First-principles data

With r²SCAN+rVV10, we obtain for SrCdAsI in R-3m a hole mass (in the ab plane) of 0.59 m_e and a hole mass (along c) of 39 m_e.
Calculations on Mn2Fe5 in P-1 with r²SCAN yield a formation energy of 0.11 eV/atom.
Calculations on AlSiO3 in P-31m with r²SCAN yield a density of 3.19 g/cm³, an energy above competing phases of 82 meV/atom and a cohesive energy of 6.29 eV/atom.
With r²SCAN+U, we obtain for Cu2InCrO4 in P-3m1 an electron density of states mass of 0.35 m_e, an effective density of conduction states at 300 K of 5.2e+18 per cm³, a distance to the next conduction band of its spin of 1.92 eV, a distance to the conduction bottom of the other spin of 0.14 eV, a hole mass of 2.8 m_e and a hole density of states mass of 8.8 m_e.
With r²SCAN, we obtain for a dilute Ba impurity in ZrCoGa in P-62m (remark: it replaces Zr) a change of volume of 14.8 Å³ per solute atom.
With r²SCAN, we obtain for Mn2ZnGa in P4/mmm a largest spin moment within a sphere of 3.65 μB.
With HSE06, we obtain for Ba3Mg2As4 in C2/m a theoretical least direct gap of 0.24 eV, a theoretical band gap with spin-orbit coupling of 0.13 eV and a theoretical least direct gap with spin-orbit coupling of 0.23 eV.
Calculations on Mg3As2 in C2/m with GGA-PBEsol yield a hole mass (harmonic mean over directions) of 0.224 m_e.
With HSE06, we obtain for KAg2RhCl8 in P-1 a theoretical least direct gap of 0.98 eV.
With r²SCAN, we obtain for SrLaY2S4 in P2/m a daylight through a 10 nm film of 80 %, a width of hyperbolic range of 0.00 eV and a mean interband ε2 from 800 to 2500 nm of 7.8.
With r²SCAN, we obtain for MnFe5 in Cmmm a plasma frequency of 5.67 eV, a rms Fermi velocity of 4.44 ×10⁵ m/s, a resistivity times mean free path of 8.43 ×10⁻¹⁶ Ω m², a lowest plasma frequency of 5.34 eV, a highest plasma frequency of 6.11 eV and a resistivity times mean free path along best axis of 6.49 ×10⁻¹⁶ Ω m².
With r²SCAN+U, we obtain for Cu2NiF9 in C2 a shear modulus of 47.6 GPa, a Young's modulus of 115 GPa, a Poisson ratio of 0.21, a density of 3.79 g/cm³, a hydrostatic bulk modulus of 60.9 GPa and a universal anisotropy index of 2.7.
Calculations on BaFe2H6 in P6/mmm with GAM (remark: doubtful: it includes the strain energy of another functional's geometry) yield a formation energy of 0.07 eV/atom.
With GGA-PBEsol, we obtain for ZrGa2Al in P4/mmm a resistivity times mean free path, ρλ (in the basal plane) of 8.632 10⁻¹⁶ Ω m², a resistivity times mean free path, ρλ (along c) of 9.208 10⁻¹⁶ Ω m², a Poisson's ratio (Hill average) of 0.312, a longitudinal speed of sound in a polycrystal of 5.110 km/s, a transverse speed of sound in a polycrystal of 2.670 km/s and an elastic Debye temperature of 347.9 K.
Calculations on CuGaAlO4 in P4122 with r²SCAN+U yield a formation energy of -2.21 eV/atom.
Calculations on MgZn2O3 in I-4m2 (+1% biaxial strain in the (001) plane) with PET-OMat-S (machine-learned potential) yield an energy relative to the unstrained cell of 0.845 meV/atom and a mean in-plane stress, positive in tension of 1.095 GPa.
Calculations on Na2DyWO4(PO4) in Ibca with r²SCAN (remark: 4f levels left out) yield an energy above hull of 24 meV/atom, a density of 4.90 g/cm³ and a formation energy with spin-orbit coupling of -2.760 eV/atom.
With r²SCAN, we obtain for LaYCu4 in C2/m a volume of 19.2 Å³/atom.
Calculations on PrNi3In6 in Pmmn with r²SCAN yield an interband ε2 (0.5 eV) of 65, an interband ε2 (0.75 eV) of 34, an interband ε2 (1 eV) of 26, an interband ε2 (1.25 eV) of 26, an interband ε2 (1.5 eV) of 24 and an interband ε2 (2 eV) of 22.
With r²SCAN, we obtain for BaCaPd in P21/m a permittivity at 633 nm (ε1) of -3.5 and a permittivity at 633 nm (ε2) of 9.8.
Calculations on CaFI on PtSSe with r²SCAN+rVV10 with HSE06 band edges yield an electron barrier from the lower sheet into the upper of 2.08 eV.
Calculations on the (001) surface of SrHN in Cmcm (13.6 Å film) with HISS yield a theoretical band gap of 2.59 eV.
With r²SCAN, we obtain for SrCu2Au10 in Fmmm a states at the Fermi level of 0.24 per eV per atom.
Calculations on BaTi2F10 in C2/c with r²SCAN shifted to the HSE06 gap yield a refractive index at 589 nm (at 13° from a) of 1.61, a refractive index at 589 nm (at 30° from c) of 1.65 and a refractive index at 589 nm (along b) of 1.65.